Calculated properties

YSc2InC (P4/mmm) by HSE06 hybrid DFT -> volume of the unit cell (Z = 1) 101.9 Å³
cubic Au1 In1 Ti1 Zn1 (No. 216) by r2SCAN meta-GGA -> unit cell volume 278.8 Å³, number of atoms in the cell 16
dolomite-type MgB2SnO6 by DFT-LDA -> cell volume V (hexagonal axes, Z = 3) 281.4 Å³, volume per atom 9.379 Å³
trigonal F6 Li2 Nb1 (No. 162) by DFT (PBEsol) -> volume of the unit cell 97.16 Å³, number of atoms in the cell 9
Li2VO3 (C2/m) by r2SCAN meta-GGA -> conventional cell volume 203.8 Å³, number of formula units Z 4
tetragonal Al5 Ba1 Ir5 (No. 129) by r²SCAN+rVV10 -> unit-cell volume (Z = 2) 362.3 Å³
orthorhombic Cu1 V3 (No. 65) by r2SCAN meta-GGA -> volume of the conventional unit cell 102.5 Å³, number of formula units Z 2
orthorhombic Cr1 Ir2 (No. 63) by r2SCAN meta-GGA -> unit cell volume (48 atoms) 656.2 Å³
orthorhombic Ag5 Eu1 Pr1 Si1 (No. 63) by PBE+U -> unit cell volume 742.7 Å³, number of atoms in the cell 32, volume per atom 23.21 Å³
rhombohedral Au3 Mo1 (No. 166) by AM05 -> unit cell volume (hexagonal axes, Z = 3) 197.0 Å³
tetragonal Ga1 Li2 S4 Tl1 (No. 82) by r2SCAN meta-GGA -> unit cell volume 349.3 Å³, number of formula units Z 2
Ca2SSe (R3m) by vdW-DF3-opt1 -> unit cell volume (hexagonal axes, 12 atoms) 287.6 Å³, volume per atom 23.96 Å³
rhombohedral Na1 Sc1 Se2 (No. 160) by DFT-LDA -> cell volume V (hexagonal axes, 12 atoms) 265.7 Å³, volume per atom 22.14 Å³
orthorhombic Ba2 O5 Ti2 (No. 47) by r²SCAN+U -> cell volume V 129.5 Å³, number of atoms in the cell 9, volume per atom 14.39 Å³
Ba2GaSe4 (P21/c) by rVV10 -> unit cell volume (56 atoms) 1760 Å³, volume per atom 31.42 Å³
trigonal Bi2 Si1 Sn1 Te6 (No. 157) by vdW-DF-C09 -> unit cell volume 339.0 Å³, number of formula units Z 1
trigonal B6 C6 Mg2 Na1 (No. 162) by r2SCAN meta-GGA -> conventional cell volume (15 atoms) 157.1 Å³
orthorhombic Mo1 W3 (No. 71) by rev-vdW-DF2 -> unit-cell volume 126.6 Å³, number of formula units Z 2
NaBaP (F-43m) by r2SCAN meta-GGA -> unit-cell volume (12 atoms) 393.1 Å³
hexagonal Cl6 Mo1 Na1 Rb2 (No. 187) by r2SCAN meta-GGA -> cell volume 565.0 Å³, number of formula units Z 2
hexagonal As1 Rb1 Zn1 (No. 194) by HSE06 hybrid DFT -> unit-cell volume 173.5 Å³, number of atoms in the cell 6
tetragonal Br1 Cl1 Li6 O2 (No. 123) by DFT (PBEsol) -> unit cell volume (10 atoms) 117.7 Å³, volume per atom 11.77 Å³
monoclinic Br1 H1 O1 Sr1 (No. 12) by DFT (PBEsol) -> conventional cell volume 322.1 Å³, number of formula units Z 4
orthorhombic Eu2 Hf1 O4 (No. 64) by r2SCAN meta-GGA -> unit cell volume (Z = 4) 418.0 Å³, volume per atom 14.93 Å³
rhombohedral Al1 Sb1 Te1 Zn1 (No. 160) by r2SCAN meta-GGA -> unit cell volume (hexagonal axes) 348.6 Å³, number of formula units Z 3, volume per atom 29.05 Å³
trigonal Si7 Sn1 (No. 156) by GFN1-xTB (tight binding) -> cell volume V 184.4 Å³, number of atoms in the cell 8
hexagonal ZnTe (zinc telluride) (No. 181) by DFT (PBEsol) -> cell volume V (6 atoms) 150.7 Å³
orthorhombic Ag3 Ba1 Sn1 (No. 42) by HSE06 hybrid DFT -> unit cell volume (Z = 4) 533.6 Å³
Nb3Se2 (I4/mmm) by optB86b-vdW -> conventional cell volume 194.7 Å³, number of formula units Z 2
thenardite-type silver sulfate by r2SCAN meta-GGA -> volume of the unit cell (56 atoms) 766.6 Å³, volume per atom 13.69 Å³
orthorhombic La2 Sb1 (No. 62) by r2SCAN meta-GGA -> unit-cell volume (Z = 4) 388.9 Å³
rhombohedral Ir1 La1 (No. 166) by HSE06 hybrid DFT -> unit cell volume (hexagonal axes, Z = 6) 369.1 Å³